First-principles data

According to r2SCAN, CaPtIn4 in Cmcm has a cell volume V of 566.4 Å³ and a number of atoms in the cell of 24.
At the revPBE level, half-Heusler SnPtTi in F-43m, #216 shows a cell volume V (12 atoms) of 245.4 Å³.
According to revTPSS, ZnRh2Mo in I4/mmm, #139 has a unit cell volume (Z = 2) of 110.4 Å³ and a volume per atom of 13.80 Å³.
At the AM05 level, SbNbCS in Imm2 shows a volume of the conventional unit cell of 135.7 Å³, a number of formula units Z of 2 and a volume per atom of 16.96 Å³.
According to PBEsol, USbS in I4/mmm, #139 has a cell volume V of 264.2 Å³ and a number of atoms in the cell of 12.
According to r2SCAN, SnSi2CO8 in C2 has a volume of the unit cell of 287.8 Å³ and a number of formula units Z of 2.
At the PBEsol level, tistarite (dititanium trioxide) shows a conventional cell volume (hexagonal axes, Z = 6) of 305.5 Å³.
At the PET-MAD-S 1.6 (machine-learned potential) level, Ti5HfC3N3 in Cm, #8 shows a unit cell volume of 245.8 Å³ and a number of formula units Z of 2.
At the r²SCAN+SOC level, TiHf3O8 in P-4m2, #115 shows a unit-cell volume of 129.4 Å³ and a number of formula units Z of 1.
According to HSE06+D3(BJ), Pt3TeS3Se2 in P3m1, #156 has a unit cell volume of 165.1 Å³, a number of atoms in the cell of 9 and a volume per atom of 18.35 Å³.
At the PBE level, HfTaVC3 in P3m1, #156 shows a volume of the unit cell of 65.84 Å³ and a number of atoms in the cell of 6.
At the r2SCAN level, GaTa4Se8 in F-43m shows a volume of the conventional unit cell (52 atoms) of 1138 Å³ and a volume per atom of 21.89 Å³.
According to HSE06, AlY in Pm-3m, #221 has a cell volume V of 46.32 Å³ and a number of formula units Z of 1.
According to r²SCAN+U, Fe15Ge8O36 in P-1, #2 has a volume of the conventional unit cell of 662.0 Å³ and a number of atoms in the cell of 59.
According to PBE, caesium zirconium chloride (Cs2ZrCl6) in Fm-3m, #225 has a unit cell volume (36 atoms) of 1247 Å³ and a volume per atom of 34.65 Å³.
At the r2SCAN level, KIr3Te8 in P-1 shows a cell volume of 715.7 Å³ and a number of atoms in the cell of 24.